formula & space group & case & theory & result \\
\hline
SrIrAlSi2 & I-4m2 & - & r2SCAN & reflection dip wavelength λ$_{dip}$ 740 nm; reflectance at the dip minimum 45 % \\
Cs2KPtO2 & Pnnm & - & HSE06 & calculated smallest direct gap 1.46 eV \\
Y3Sc4Ga4 & Immm & - & r2SCAN & net magnetization 0.00 Bohr magnetons per atom \\
H-type La$_2$Si$_2$O$_7$ & - & N substituting for O (N$_\text{O}$), 2i position, fractional coordinates 0.3, 0.9, 0.98 & HSE06 & photoluminescence linewidth at room temperature for recombination of a conduction-band electron with the defect in charge state 0 0.81 eV \\